Compound & Symmetry & System & Method & Result \\
\hline
TaOBr2Cl & C2/m, no. 12 & at 300 K & r2SCAN+rVV10 & frequency ω at which the normalized cumulative κL of 100 nm grains reaches 50% 104 cm⁻¹; frequency ω at which the normalized cumulative κL of 100 nm grains reaches 90% 655 cm⁻¹ \\
Ti2NbAu & P4/mmm & - & r2SCAN meta-GGA & dNN(Ti–Nb) 2.78 angstrom; dNN(Ti–Au) 2.84 angstrom \\
Sn2Hg3Se2Te3 & Imm2, no. 44 & - & DFT (PBEsol) & volume per atom 26.7 Å³ per atom \\
C20H28CoNa2O26 & P-1, no. 2 & (110) facet, top layer HO3, then CH5O & r2SCAN+U+rVV10 & surface energy 0.20 J/m2 \\